DFT results

## Ag2HgGeS3Se (Cm), (010) facet, t_film = 7.9 Å
HSE06 results
average nearest-neighbor distance ⟨d_NN⟩: 2.333 Å
film thickness (nucleus to nucleus): 8.031 Å
shortest interatomic distance: 2.145 Å

## SrHfNbVO8 (Cm)
HSE06+BSE results
binding energy E_b of the lowest-energy direct exciton: 1.699 eV
photon energy of the first optically allowed exciton resonance: 3.752 eV
n(589 nm) with excitonic effects: 1.986